Within r2SCAN, intermetallic Ca2Cu3ZnAl4 [P-4m2, No. 115] is found to have a 450 nm reflectance of 58 %, a 550 nm reflectance of 61 %, a 633 nm reflectance of 73 % and a 650 nm reflectance of 73 %. Within r2SCAN, calcium nickel copper antimonide (Ca2Ni3CuSb4) [P-4m2, No. 115] is found to have a 450 nm reflectance of 41 %, a 550 nm reflectance of 29 %, a 633 nm reflectance of 38 % and a 650 nm reflectance of 41 %.